Simulation summary

Compound, Symmetry, System, Method, Result
LaAg10Zn2, Fmmm, -, DFT (r2SCAN), "electrical resistivity of a square nanowire 8 nm wide at 300 K (r2SCAN, with any SOC correction) 31.2 μΩ-cm; Drude relaxation time at 300 K 11.3 fs; electrical resistivity due to phonon scattering at 77 K in the Ziman approximation, using r2SCAN with any correction for spin-orbit interaction 4.19 μΩ-cm; unscreened plasma frequency ωp from the r²SCAN functional 4.67 eV; temperature coefficient of the phonon-limited resistivity at 300 K (r2SCAN, with any spin-orbit correction) 0.344 % per K; r2SCAN electrical resistivity anisotropy ratio (max/min, including any SOC correction) 1.70"
Y5SiSe4, "I4/m, No. 87", -, DFT (r2SCAN), "electrical resistivity of a square nanowire 8 nm wide at 300 K (r2SCAN, with any SOC correction) 32.9 μΩ-cm; Drude relaxation time at 300 K 9.7 fs; electrical resistivity due to phonon scattering at 77 K in the Ziman approximation, using r2SCAN with any correction for spin-orbit interaction 3.90 μΩ-cm; unscreened plasma frequency ωp from the r²SCAN functional 4.62 eV; temperature coefficient of the phonon-limited resistivity at 300 K (r2SCAN, with any spin-orbit correction) 0.359 % per K; r2SCAN electrical resistivity anisotropy ratio (max/min, including any SOC correction) 1.29"
Ga2Ni3Sr, "Cmmm, No. 65", spin-orbit: if heavy, DFT (r2SCAN), "electrical resistivity of a square nanowire 8 nm wide at 300 K (r2SCAN, with any SOC correction) 26.0 μΩ-cm"
hexagonal zirconium monophosphide, -, -, DFT (r2SCAN), "electrical resistivity of a square nanowire 8 nm wide at 300 K (r2SCAN, with any SOC correction) 45.6 μΩ-cm; Drude relaxation time at 300 K 16.3 fs; electrical resistivity due to phonon scattering at 77 K in the Ziman approximation, using r2SCAN with any correction for spin-orbit interaction 3.41 μΩ-cm; unscreened plasma frequency ωp from the r²SCAN functional 3.21 eV; temperature coefficient of the phonon-limited resistivity at 300 K (r2SCAN, with any spin-orbit correction) 0.387 % per K; r2SCAN electrical resistivity anisotropy ratio (max/min, including any SOC correction) 1.74"
B2 BePd, "Pm-3m, No. 221", -, DFT (r2SCAN), "electrical resistivity of a square nanowire 8 nm wide at 300 K (r2SCAN, with any SOC correction) 24.2 μΩ-cm; electron Drude lifetime τD at T = 300 K from r2SCAN, with spin–orbit correction if any 9.1 fs; electrical resistivity due to phonon scattering at 77 K in the Ziman approximation, using r2SCAN with any correction for spin-orbit interaction 1.27 μΩ-cm; plasma frequency (r2SCAN, with any SOC correction) 7.29 eV; temperature coefficient of the phonon-limited resistivity at 300 K (r2SCAN, with any spin-orbit correction) 0.405 % per K; r2SCAN electrical resistivity anisotropy ratio (max/min, including any SOC correction) 1.00"